We ran r2SCAN+U on rhombohedral Ca4Mn3O7 [#146] and found that its cell volume (hexagonal axes) is 527.1 Å³, its number of formula units Z is 3 and its volume per atom is 12.55 Å³.
When CuPd2F6 [P-1] is calculated with r²SCAN, the cell volume V (Z = 2) is 236.9 Å³ and the volume per atom is 13.16 Å³.
We ran r²SCAN on orthorhombic MnPt [#51] and found that its unit-cell volume is 59.27 Å³, its number of atoms in the cell is 4 and its volume per atom is 14.82 Å³.
We ran r²SCAN on tetragonal ZrNiCu [#107] and found that its unit cell volume (Z = 2) is 88.56 Å³.
When CaIrO3-type Ga2O3 [Cmcm] is calculated with WC, the cell volume V (Z = 4) is 187.6 Å³.
When trigonal MnBr2 [#164] is calculated with B3LYP (remark: it relaxed far from the starting structure), the unit-cell volume is 148.5 Å³, the number of formula units Z is 1 and the volume per atom is 49.50 Å³.
When SnGe7C4 [C2] is calculated with GGA-PBEsol, the cell volume is 377.0 Å³ and the number of formula units Z is 2.
When trigonal SnGe3 [#156] is calculated with SevenNet-l3i5 (machine-learned potential), the volume of the conventional unit cell is 211.8 Å³ and the number of formula units Z is 2.
When cubic K3LuI6 [#225] is calculated with GGA-PBE, the unit cell volume (40 atoms) is 2014 Å³.
We ran r2SCAN+SOC on rhombohedral AuIn2Sn2Sb [#166] and found that its volume of the unit cell (hexagonal axes, Z = 3) is 462.2 Å³ and its volume per atom is 25.68 Å³.
When orthorhombic HfPdCuIn [#44] is calculated with PET-OMAD-S (machine-learned potential), the cell volume is 132.5 Å³ and the number of atoms in the cell is 8.
When Zn2V3AsO12 [P1] is calculated with r²SCAN, the conventional cell volume (18 atoms) is 204.1 Å³.
We ran GGA-PBEsol on monoclinic Cu6Si2O7 [#12] and found that its volume of the unit cell is 996.8 Å³ and its number of formula units Z is 6.
We ran optPBE-vdW on tetragonal Sc2SnO2 [#139] and found that its unit cell volume (Z = 2) is 174.4 Å³.
We ran rev-vdW-DF2 on Pb3ZrTi2O9 [P4mm] and found that its volume of the conventional unit cell is 200.2 Å³, its number of formula units Z is 1 and its volume per atom is 13.35 Å³.
We ran SevenNet-0 (machine-learned potential) on monoclinic BaBi2O6 [#15] and found that its unit cell volume (36 atoms) is 649.8 Å³ and its volume per atom is 18.05 Å³.